Computed values

[r2SCAN+rVV10] FrCmCl4 (P-1), at 300 K: κ_L,a = 0.50 W/mK, lattice thermal conductivity along [010] = 0.68 W/mK, c-axis phonon thermal conductivity k_ph = 0.56 W/mK
[DFT (r2SCAN)] BaLaAlO4 (barium lanthanum aluminum oxide) (P2_12_12_1, #19), calculated at 600 K: κ_L,a = 1.4 W/mK, lattice thermal conductivity along [010] = 1.4 W/mK, c-axis phonon thermal conductivity k_ph = 1.4 W/mK
[DFT (r2SCAN)] Ba3Rh2MoO9 (P63/mmc), at 300 K: κ_L,a = 4.2 W/mK, lattice thermal conductivity along [010] = 4.2 W/mK, c-axis phonon thermal conductivity k_ph = 4.6 W/mK
[DFT (r2SCAN)] LuCu2O4 (lutetium copper oxide) (C2/c, #15), calculated at 300 K: lattice contribution to the thermal conductivity = 14 W/mK, κ_L (isotopically pure) = 14 W/mK, lattice thermal conductivity κ_L for 100 nm grains = 7.1 W/mK, lattice heat diffusivity = 4.6 mm²/s, isochoric volumetric heat capacity = 3.06 MJ/(m³ K), heat-capacity-weighted anharmonic linewidth-to-frequency ratio in percent = 0.97
[DFT (r2SCAN)] Rb2Ni3S4 (Fmmm), at 600 K: lattice contribution to the thermal conductivity = 1.5 W/mK, κ_L (isotopically pure) = 1.5 W/mK, lattice thermal conductivity κ_L for 100 nm grains = 1.3 W/mK, lattice heat diffusivity = 0.81 mm²/s, isochoric volumetric heat capacity = 1.81 MJ/(m³ K), heat-capacity-weighted anharmonic linewidth-to-frequency ratio in percent = 3.2
[DFT (r2SCAN)] K2ReH9 (potassium rhenium hydride) (P-62m, #189), calculated at 300 K: κ_L,a = 1.2 W/mK, lattice thermal conductivity along [010] = 1.2 W/mK, c-axis phonon thermal conductivity k_ph = 1.1 W/mK
[DFT (r2SCAN)] GdY15O24 (C2), at 300 K: κ_L,a = 11 W/mK, lattice thermal conductivity along [010] = 11 W/mK, c-axis phonon thermal conductivity k_ph = 11 W/mK
[r2SCAN+U] alpha-CaCr2O4, calculated at 300 K: κ_L,a = 23 W/mK, lattice thermal conductivity along [010] = 11 W/mK, c-axis phonon thermal conductivity k_ph = 23 W/mK
[r2SCAN+U] Ruddlesden-Popper Sr2MnO4, calculated at 300 K: lattice contribution to the thermal conductivity = 10 W/mK, κ_L (isotopically pure) = 11 W/mK, lattice thermal conductivity κ_L for 100 nm grains = 6.7 W/mK, lattice heat diffusivity = 4.0 mm²/s, isochoric volumetric heat capacity = 2.62 MJ/(m³ K), heat-capacity-weighted anharmonic linewidth-to-frequency ratio in percent = 1.8
[r2SCAN+U] MnTiO4 (manganese titanium oxide) (P2_1/c, #14), calculated at 300 K: κ_L,a = 13 W/mK, lattice thermal conductivity along [010] = 12 W/mK, c-axis phonon thermal conductivity k_ph = 15 W/mK
[DFT (r2SCAN)] zinc-blende BeSe (F-43m), at 300 K: lattice contribution to the thermal conductivity = 100 W/mK, κ_L (isotopically pure) = 240 W/mK, lattice thermal conductivity κ_L for 100 nm grains = 37 W/mK, lattice heat diffusivity = 52 mm²/s, isochoric volumetric heat capacity = 1.91 MJ/(m³ K), heat-capacity-weighted anharmonic linewidth-to-frequency ratio in percent = 0.20
[r2SCAN+U] Mg2NiTa2O8 (magnesium nickel tantalum oxide) (C2/c, #15), calculated at 300 K: lattice contribution to the thermal conductivity = 5.5 W/mK, κ_L (isotopically pure) = 5.5 W/mK, lattice thermal conductivity κ_L for 100 nm grains = 3.7 W/mK, lattice heat diffusivity = 2.0 mm²/s, isochoric volumetric heat capacity = 2.81 MJ/(m³ K), heat-capacity-weighted anharmonic linewidth-to-frequency ratio in percent = 1.6
[DFT (r2SCAN)] In3AlP4 (indium aluminum phosphide) (P-43m, #215), calculated at 300 K: lattice contribution to the thermal conductivity = 38 W/mK, κ_L (isotopically pure) = 38 W/mK, lattice thermal conductivity κ_L for 100 nm grains = 8.9 W/mK, lattice heat diffusivity = 25 mm²/s, isochoric volumetric heat capacity = 1.51 MJ/(m³ K), heat-capacity-weighted anharmonic linewidth-to-frequency ratio in percent = 0.53
[DFT (r2SCAN)] NaLi3Si6 (sodium lithium silicide) (Pnma, #62), calculated at 600 K: lattice contribution to the thermal conductivity = 1.6 W/mK, κ_L (isotopically pure) = 1.6 W/mK, lattice thermal conductivity κ_L for 100 nm grains = 1.5 W/mK, lattice heat diffusivity = 0.72 mm²/s, isochoric volumetric heat capacity = 2.27 MJ/(m³ K), heat-capacity-weighted anharmonic linewidth-to-frequency ratio in percent = 5.8
[r2SCAN+rVV10] ZrSeS (P2_1/m, #11), calculated at 300 K: κ_L,a = 11 W/mK, lattice thermal conductivity along [010] = 11 W/mK, c-axis phonon thermal conductivity k_ph = 2.3 W/mK
[r2SCAN+rVV10] SnSb4Te7 (P-3m1, #164), calculated at 300 K: lattice contribution to the thermal conductivity = 1.2 W/mK, κ_L (isotopically pure) = 1.3 W/mK, lattice thermal conductivity κ_L for 100 nm grains = 1.1 W/mK, lattice heat diffusivity = 1.0 mm²/s, isochoric volumetric heat capacity = 1.25 MJ/(m³ K), heat-capacity-weighted anharmonic linewidth-to-frequency ratio in percent = 3.5